Computed values

crystal, symmetry, case, functional, remark, result
Ir3Al5, "P2/m, #10", -, r²SCAN, -, density 9.307 g/cm³; mean distance to the nearest neighbour 2.494 Å; lattice constant a 6.617 Å; lattice constant b 2.896 Å; lattice constant c 6.738 Å; β of the conventional cell 100.5 °
Ge2Br3Cl, C2/m, -, r²SCAN+rVV10, -, electron mass (along b) 0.29 m_e; electron mass (at 16° from the normal to the bc plane) 0.45 m_e; electron mass (at 16° from c) 1.8 m_e
LaCuAl3, I4mm, "neutral Cu vacancy, Cu-rich", r²SCAN, -, formation energy 1.70 eV
Ga2Te5, "Cmc21, #36", holes, r²SCAN + SOC, "The undoped crystal's own electrons and holes change the coefficient by 10 μV/K or more up to 10¹⁹ per cm³ at 900 K, and the second set's often at heavier doping and lower temperature too. Those values hang on the gap, and on giving electrons and holes the same relaxation time. r2SCAN usually makes a gap too narrow", Seebeck coefficient at 300 K (doping 1e+18 per cm³) 553 μV/K; Seebeck coefficient at 300 K (doping 1e+19 per cm³) 366 μV/K; Seebeck coefficient at 300 K (doping 1e+20 per cm³) 213 μV/K; Seebeck coefficient at 300 K (doping 1e+21 per cm³) 58 μV/K
Ca2YAu3, "Cmmm, #65", -, r²SCAN+rVV10, -, shear modulus 28 GPa; Young's modulus 74 GPa
Ba2CrNbO6, "Fm-3m, #225", under uniaxial strain of -0.8% in the [111] direction, PBEsol+DMFT, not the ground state, largest lasting moment of a d shell in the paramagnet 2.877 μB; largest instantaneous moment of a d shell 3.039 μB
Ba2HfSe4, "I4/mmm, #139", -, r²SCAN and r²SCAN+rVV10, -, highest polar longitudinal frequency 283 cm-1
Au3O4, "P21/c, #14", -, r²SCAN, -, rms displacement along one axis at 0 K (Au) 0.030 Å; rms displacement along one axis at 0 K (O) 0.056 Å